Computed values

I2 K1 Na1 O6 in R3, #146 by an optimally tuned hybrid (PBE-based, with a spin-orbit correction) -> theoretical difference between the minimum direct gap and the fundamental gap with the optimally tuned hybrid functional 0.05 eV
O6 U1 Zr2 in P4₂/nmc, #137 by DFT (r2SCAN) -> cell volume per atom 12 Å3/atom